{"compound": "Zn4Cd2S2Te3Se", "space_group": "C2, monoclinic", "method": "DFT-HSE06", "unit cell volume (Z = 2) [Å³]": 575.0}
{"compound": "Ru2TiO7", "space_group": "C2/c, monoclinic", "method": "r2SCAN+rVV10", "unit cell volume (40 atoms) [Å³]": 418.0}
{"compound": "GaAu2Y3", "space_group": "P4/mmm, tetragonal", "method": "DFT-r2SCAN", "unit cell volume [Å³]": 137.8, "number of atoms in the cell": 6, "volume per atom [Å³]": 22.97}
{"compound": "K3Ag3As2", "space_group": "R-3m", "method": "r2SCAN+rVV10", "unit cell volume (hexagonal axes, Z = 3) [Å³]": 643.2}
{"compound": "Pd2CoFe", "space_group": "Fm-3m, cubic", "method": "DFT-PBEsol", "unit cell volume (16 atoms) [Å³]": 210.2, "volume per atom [Å³]": 13.14}
{"compound": "YSc2ZrS4", "space_group": "P2/m", "method": "DFT-r2SCAN", "unit cell volume [Å³]": 148.3, "number of formula units Z": 1}
{"compound": "PtLi2C2", "space_group": "P-3m1, trigonal", "method": "DFT-r2SCAN", "unit cell volume (5 atoms) [Å³]": 66.51}
{"compound": "Sn5Se5S", "space_group": "C2/m, monoclinic", "method": "DFT-r2SCAN", "unit cell volume [Å³]": 593.3, "number of atoms in the cell": 22}
{"compound": "L12 SnPd3", "space_group": "Pm-3m, cubic", "method": "revPBE", "unit cell volume [Å³]": 67.16, "number of atoms in the cell": 4}
{"compound": "CuPtBa2", "space_group": "R3m, rhombohedral", "method": "r2SCAN+SOC", "unit cell volume (hexagonal axes, Z = 3) [Å³]": 442.4}
{"compound": "CsBaTa2S6", "space_group": "P-3m1", "method": "DFT-r2SCAN", "unit cell volume (20 atoms) [Å³]": 509.6, "volume per atom [Å³]": 25.48}
{"compound": "AlZnCo2Rh2Ti2", "space_group": "P4mm, tetragonal", "method": "DFT-PBEsol", "unit cell volume [Å³]": 102.2, "number of atoms in the cell": 8}